Computed values

According to r²SCAN, hexagonal LaAuAl [P6̄m2] has an energy above the ground-state hull of 31 meV/atom, a cohesion energy of 4.44 eV atom⁻¹, a DOS at the Fermi level of 0.55 per eV per atom, a Sommerfeld constant without mass enhancement of 3.87 mJ/(mol K²), a ρ_calc of 8.32 g/cc and a heat of formation with spin-orbit effects included of -0.817 eV atom⁻¹.

At the r²SCAN level, half-Heusler TiIrAs [F-43m] shows a heat capacity at constant volume (50 K) of 15.0 J/(mol K), a heat capacity at constant volume (100 K) of 40.5 J/(mol K), a heat capacity at constant volume (200 K) of 62.4 J/(mol K), a heat capacity at constant volume (298 K) of 68.7 J/(mol K), a heat capacity at constant volume (600 K) of 73.2 J/(mol K) and a heat capacity at constant volume (1000 K) of 74.4 J/(mol K).

According to r²SCAN, orthorhombic TmAu [Cmcm] (remark: 4f levels left out) has an energy above the ground-state hull of 0.0 meV/atom, a DOS at the Fermi level of 0.67 per eV per atom, a Sommerfeld constant without mass enhancement of 3.14 mJ/(mol K²), a ρ_calc of 13.49 g/cc and a heat of formation with spin-orbit effects included of -1.016 eV atom⁻¹.

According to r²SCAN, GdTcRhSi2 [I-4m2] has an energy above the ground-state hull of 0.0 meV/atom, a cohesion energy of 5.95 eV atom⁻¹, a DOS at the Fermi level of 0.52 per eV per atom, a Sommerfeld constant without mass enhancement of 6.15 mJ/(mol K²) and a ρ_calc of 8.11 g/cc.